Crystal  Symmetry  Theory  Result
AuSnSe2  R-3m  r2SCAN  energy above the hull (EAH) 125 meV per atom; crystal binding energy relative to isolated atoms 3.13 eV/atom; DOS at the Fermi level 0.21 per eV per atom; γ_band 2.00 mJ/(mol K²); mass per unit volume 8.64 g/cm3; ΔH_f (incl. SOC) -0.176 eV/atom
Ag4Zn2Ga5  C2/m  r2SCAN  energy above the hull (EAH) 69 meV per atom; crystal binding energy relative to isolated atoms 2.56 eV/atom; DOS at the Fermi level 0.28 per eV per atom; γ_band 7.3 mJ/(mol K²); mass per unit volume 8.25 g/cm3
NiPO4  Cmcm  r2SCAN+U  energy above the hull (EAH) 127 meV per atom; DOS at the Fermi level 0.40 per eV per atom; γ_band 5.58 mJ/(mol K²); mass per unit volume 4.04 g/cm3
Y7AuS5  Cmcm  r2SCAN  energy above the hull (EAH) 2 meV per atom; crystal binding energy relative to isolated atoms 5.54 eV/atom; DOS at the Fermi level 0.50 per eV per atom; γ_band 15.2 mJ/(mol K²); mass per unit volume 5.50 g/cm3; ΔH_f (incl. SOC) -1.930 eV/atom
WFe3Pd12  P4/mmm  r2SCAN  energy above the hull (EAH) 31 meV per atom; crystal binding energy relative to isolated atoms 4.56 eV/atom; DOS at the Fermi level 0.38 per eV per atom; γ_band 14.2 mJ/(mol K²); mass per unit volume 11.61 g/cm3; ΔH_f (incl. SOC) -0.110 eV/atom
Ba2Sr3Al5Sn  P-6m2  r2SCAN  energy above the hull (EAH) 35 meV per atom; crystal binding energy relative to isolated atoms 3.19 eV/atom; DOS at the Fermi level 0.36 per eV per atom; γ_band 9.5 mJ/(mol K²); mass per unit volume 3.93 g/cm3; ΔH_f (incl. SOC) -0.405 eV/atom
SnSbTe2  P4/mmm  r2SCAN+rVV10  energy above the hull (EAH) 94 meV per atom; crystal binding energy relative to isolated atoms 2.92 eV/atom; DOS at the Fermi level 0.58 per eV per atom; γ_band 5.48 mJ/(mol K²); mass per unit volume 6.60 g/cm3; ΔH_f (incl. SOC) -0.096 eV/atom
NiCuP  P4/nmm  r2SCAN  energy above the hull (EAH) 61 meV per atom; crystal binding energy relative to isolated atoms 4.24 eV/atom; DOS at the Fermi level 0.60 per eV per atom; γ_band 4.26 mJ/(mol K²); mass per unit volume 7.05 g/cm3
Y2Ir3Ga  P63/mmc  r2SCAN  energy above the hull (EAH) 11 meV per atom; crystal binding energy relative to isolated atoms 6.31 eV/atom; DOS at the Fermi level 0.43 per eV per atom; γ_band 6.06 mJ/(mol K²); mass per unit volume 12.8 g/cm3; ΔH_f (incl. SOC) -0.891 eV/atom
Sr2Au2Bi  Immm  r2SCAN+rVV10  energy above the hull (EAH) 69 meV per atom; crystal binding energy relative to isolated atoms 3.62 eV/atom; DOS at the Fermi level 0.38 per eV per atom; γ_band 4.45 mJ/(mol K²); mass per unit volume 9.22 g/cm3; ΔH_f (incl. SOC) -0.796 eV/atom
TaNb2Pd8  C2/m  r2SCAN  energy above the hull (EAH) 77 meV per atom; crystal binding energy relative to isolated atoms 5.25 eV/atom; DOS at the Fermi level 0.69 per eV per atom; γ_band 18.0 mJ/(mol K²); mass per unit volume 11.85 g/cm3; ΔH_f (incl. SOC) -0.377 eV/atom
Zr3Pt2AuZn3  P-62m  r2SCAN  energy above the hull (EAH) 0.0 meV per atom; crystal binding energy relative to isolated atoms 4.83 eV/atom; DOS at the Fermi level 0.58 per eV per atom; γ_band 12.24 mJ/(mol K²); mass per unit volume 11.08 g/cm3; ΔH_f (incl. SOC) -0.814 eV/atom
Pa2NiC2  I4/mmm  r2SCAN  energy above the hull (EAH) 0.0 meV per atom; crystal binding energy relative to isolated atoms 7.08 eV/atom; DOS at the Fermi level 0.46 per eV per atom; γ_band 5.40 mJ/(mol K²); mass per unit volume 11.79 g/cm3; ΔH_f (incl. SOC) -0.583 eV/atom
BaCu6As2  P4/mmm  r2SCAN  energy above the hull (EAH) 14 meV per atom; crystal binding energy relative to isolated atoms 3.79 eV/atom; DOS at the Fermi level 0.33 per eV per atom; γ_band 6.93 mJ/(mol K²); mass per unit volume 7.29 g/cm3
InNbS2  P-6m2  r2SCAN  energy above the hull (EAH) 0.0 meV per atom; crystal binding energy relative to isolated atoms 4.73 eV/atom; DOS at the Fermi level 0.38 per eV per atom; γ_band 3.56 mJ/(mol K²); mass per unit volume 5.41 g/cm3
Y5Zn2Sb  I4/mcm  r2SCAN  energy above the hull (EAH) 0.0 meV per atom; crystal binding energy relative to isolated atoms 3.84 eV/atom; DOS at the Fermi level 0.62 per eV per atom; γ_band 11.76 mJ/(mol K²); mass per unit volume 5.52 g/cm3; ΔH_f (incl. SOC) -0.576 eV/atom
Mg2Rh3Ga2  C2/m  r2SCAN  energy above the hull (EAH) 108 meV per atom; crystal binding energy relative to isolated atoms 4.21 eV/atom; DOS at the Fermi level 0.41 per eV per atom; γ_band 6.79 mJ/(mol K²); mass per unit volume 7.66 g/cm3
TaNiPd2  I4/mmm  r2SCAN  energy above the hull (EAH) 42 meV per atom; crystal binding energy relative to isolated atoms 5.60 eV/atom; DOS at the Fermi level 0.37 per eV per atom; γ_band 3.52 mJ/(mol K²); mass per unit volume 13.23 g/cm3; ΔH_f (incl. SOC) -0.396 eV/atom
Ta3Mo2Pt  P4/mmm  r2SCAN  energy above the hull (EAH) 45 meV per atom; crystal binding energy relative to isolated atoms 7.15 eV/atom; DOS at the Fermi level 0.58 per eV per atom; γ_band 8.22 mJ/(mol K²); mass per unit volume 15.42 g/cm3; ΔH_f (incl. SOC) -0.347 eV/atom
K2U2SnSe6  C2/m  r2SCAN+rVV10  energy above the hull (EAH) 5 meV per atom; crystal binding energy relative to isolated atoms 4.42 eV/atom; DOS at the Fermi level 0.21 per eV per atom; γ_band 5.5 mJ/(mol K²); mass per unit volume 5.42 g/cm3; ΔH_f (incl. SOC) -1.380 eV/atom
Ti2MoC3  Pnma  r2SCAN  energy above the hull (EAH) 78 meV per atom; crystal binding energy relative to isolated atoms 6.99 eV/atom; DOS at the Fermi level 0.28 per eV per atom; γ_band 3.96 mJ/(mol K²); mass per unit volume 6.21 g/cm3
V6InSb  Pm-3  r2SCAN  energy above the hull (EAH) 38 meV per atom; crystal binding energy relative to isolated atoms 4.24 eV/atom; DOS at the Fermi level 0.17 per eV per atom; γ_band 3.20 mJ/(mol K²); mass per unit volume 7.12 g/cm3; ΔH_f (incl. SOC) -0.121 eV/atom
Sc4Ni2CuZn  R-3m  r2SCAN  energy above the hull (EAH) 16 meV per atom; crystal binding energy relative to isolated atoms 4.24 eV/atom; DOS at the Fermi level 0.63 per eV per atom; γ_band 11.92 mJ/(mol K²); mass per unit volume 5.33 g/cm3
Hf2Cu  C2/m  r2SCAN  energy above the hull (EAH) 72 meV per atom; crystal binding energy relative to isolated atoms 5.62 eV/atom; DOS at the Fermi level 0.81 per eV per atom; γ_band 5.76 mJ/(mol K²); mass per unit volume 12.42 g/cm3; ΔH_f (incl. SOC) -0.086 eV/atom